First-principles data

With r2SCAN+U+rVV10 shifted to the HSE06 gap, we obtain for CoCl2·H2O in Pna2_1, orthorhombic an onset of direct absorption at 1 per μm of 4.68 eV, a calculated onset above band gap of 0.38 eV, an onset of direct absorption at 10 per μm of 5.53 eV, a direct absorption at 589 nm of 0.00 per μm and an efficiency of an ideal solar cell 0.5 μm thick by direct absorption of 0.0 %.

With r2SCAN+U shifted to the HSE06 gap, we obtain for CeO2H2F in P2_1/m, monoclinic an onset of direct absorption at 1 per μm of 3.79 eV, a calculated onset above band gap of 0.02 eV, an onset of direct absorption at 10 per μm of 6.98 eV, a direct absorption at 589 nm of 0.00 per μm and an efficiency of an ideal solar cell 0.5 μm thick by direct absorption of 0.2 %.

Calculations on SiCl4 in P2_1/c, monoclinic with r2SCAN+rVV10 shifted to the HSE06 gap yield an onset of direct absorption at 1 per μm of 7.48 eV, a calculated onset above band gap of 0.40 eV, an onset of direct absorption at 10 per μm of 7.67 eV, a direct absorption at 589 nm of 0.00 per μm and an efficiency of an ideal solar cell 0.5 μm thick by direct absorption of 0.0 %.

With r2SCAN+rVV10 shifted to the HSE06 gap, we obtain for CeKSiS4 in P2_1, monoclinic an onset of direct absorption at 1 per μm of 3.54 eV, a calculated onset above band gap of 0.04 eV, an onset of direct absorption at 10 per μm of 5.49 eV, a direct absorption at 589 nm of 0.00 per μm and an efficiency of an ideal solar cell 0.5 μm thick by direct absorption of 0.6 %.